Calculations on a N-for-Se substitution (NSe) in ordered W0.5Mo0.5Se2 (P-6m2) (site 2h at 1/3 2/3 0.13, in the growth that favours it most) with r2SCAN+rVV10 with HSE06 band edges yield a charge-state 0 formation energy (E_F at the VB maximum) of 1.41 eV and a charge-state -1 formation energy (E_F at the VB maximum) of 1.84 eV.
With r2SCAN+U+rVV10, we obtain for MnTiF6·6H2O (R-3) an averaged Mn self-IFC of 167 N/m, an averaged Ti self-IFC of 509 N/m, an averaged O self-IFC of 589 N/m, an averaged H self-IFC of 278 N/m and an averaged F self-IFC of 122 N/m.